At the revTPSS level, PrH2 in Fm-3m shows a volume of the unit cell (12 atoms) of 169.3 Å³.

At the DFT-HSE06 level, NaTiO(OH)<sub>3</sub> in No. 148 shows a unit cell volume (hexagonal axes) of 616.7 Å³ and a number of formula units Z of 6.

At the DFT-r2SCAN level, P-AuBr shows a volume of the unit cell of 234.4 Å³ and a number of atoms in the cell of 8.

According to r2SCAN+rVV10, SrLa<sub>2</sub>GeTe<sub>2</sub> in No. 164 has a unit-cell volume of 203.6 Å³ and a number of atoms in the cell of 6.